Calculated properties

Crystal; Space group; Method; Remark; Result
triclinic Ca4Ti4GeSi3O20; P1; r2SCAN meta-GGA; signs depend on the cell's orientation; "r32 Pockels coefficient -5.01 pm/V; r31 Pockels coefficient 2.64 pm/V; r42 Pockels coefficient -2.00 pm/V; r41 Pockels coefficient 0.51 pm/V; r51 Pockels coefficient -0.40 pm/V; r33 Pockels coefficient -0.37 pm/V"
MgAl6O10; Cm; r2SCAN meta-GGA; signs depend on the cell's orientation; "r33 Pockels coefficient -0.10 pm/V; r13 Pockels coefficient -0.06 pm/V; r23 Pockels coefficient -0.05 pm/V; r11 Pockels coefficient -0.05 pm/V; r31 Pockels coefficient -0.04 pm/V; r51 Pockels coefficient -0.02 pm/V"
Cu3PS4; I-42m; r2SCAN meta-GGA; signs depend on the cell's orientation; "r41 Pockels coefficient 1.46 pm/V; r63 Pockels coefficient 1.12 pm/V"
RbSnIO6; P6322; r2SCAN meta-GGA; signs depend on the cell's orientation; r41 Pockels coefficient 0.07 pm/V
trigonal MgCdSe2; P3m1; r²SCAN and r²SCAN+rVV10; signs depend on the cell's orientation; "r22 Pockels coefficient 1.73 pm/V; r33 Pockels coefficient 1.28 pm/V; r13 Pockels coefficient -0.98 pm/V; r51 Pockels coefficient -0.87 pm/V"
chalcopyrite MgSiN2; -; r2SCAN meta-GGA; signs depend on the cell's orientation; "r63 Pockels coefficient 0.96 pm/V; r41 Pockels coefficient 0.43 pm/V"
tetragonal AgCu2PS4; I-42m; r2SCAN meta-GGA; signs depend on the cell's orientation; "r41 Pockels coefficient 2.24 pm/V; r63 Pockels coefficient 2.09 pm/V"
monoclinic SrSn3S4; Pm; r²SCAN and r²SCAN+rVV10; signs depend on the cell's orientation; "r33 Pockels coefficient 11.4 pm/V; r62 Pockels coefficient -4.58 pm/V; r23 Pockels coefficient -4.36 pm/V; r11 Pockels coefficient -2.95 pm/V; r31 Pockels coefficient -2.72 pm/V; r53 Pockels coefficient -2.55 pm/V"
rhombohedral TiNb(PO4)3; R3c; r2SCAN meta-GGA; signs depend on the cell's orientation; "r51 Pockels coefficient 0.32 pm/V; r13 Pockels coefficient 0.30 pm/V; r22 Pockels coefficient 0.28 pm/V; r33 Pockels coefficient 0.07 pm/V"
kurgantaite SrCaB5O9Cl·H2O; -; r2SCAN meta-GGA; signs depend on the cell's orientation; "r52 Pockels coefficient -0.24 pm/V; r61 Pockels coefficient -0.22 pm/V; r63 Pockels coefficient -0.16 pm/V; r43 Pockels coefficient 0.09 pm/V; r11 Pockels coefficient 0.07 pm/V; r22 Pockels coefficient 0.02 pm/V"
orthorhombic CuBSe2; Pna21; r2SCAN meta-GGA; signs depend on the cell's orientation; "r13 Pockels coefficient -0.60 pm/V; r33 Pockels coefficient 0.42 pm/V; r51 Pockels coefficient -0.41 pm/V; r42 Pockels coefficient -0.39 pm/V; r23 Pockels coefficient -0.26 pm/V"
orthorhombic Se; C2221; r²SCAN and r²SCAN+rVV10; signs depend on the cell's orientation; "r63 Pockels coefficient -3.86 pm/V; r41 Pockels coefficient -3.06 pm/V; r52 Pockels coefficient -2.83 pm/V"
monoclinic Ca4DyO(BO3)3; Cm; r2SCAN meta-GGA; signs depend on the cell's orientation; "r53 Pockels coefficient 0.77 pm/V; r13 Pockels coefficient 0.73 pm/V; r23 Pockels coefficient -0.66 pm/V; r51 Pockels coefficient 0.43 pm/V"
tetragonal SrCu2SiS4; I-42m; r2SCAN meta-GGA; signs depend on the cell's orientation; "r41 Pockels coefficient 1.69 pm/V; r63 Pockels coefficient 0.71 pm/V"
triclinic Sr4Sn4O11; P1; r2SCAN meta-GGA; signs depend on the cell's orientation; "r23 Pockels coefficient 7.95 pm/V; r13 Pockels coefficient 5.26 pm/V; r32 Pockels coefficient 4.56 pm/V; r31 Pockels coefficient -3.67 pm/V; r33 Pockels coefficient 3.21 pm/V; r63 Pockels coefficient -1.47 pm/V"
GeNF; Cmc21; r²SCAN and r²SCAN+rVV10; signs depend on the cell's orientation; "r13 Pockels coefficient 2.54 pm/V; r51 Pockels coefficient 2.45 pm/V; r33 Pockels coefficient 1.88 pm/V; r23 Pockels coefficient 0.81 pm/V; r42 Pockels coefficient -0.11 pm/V"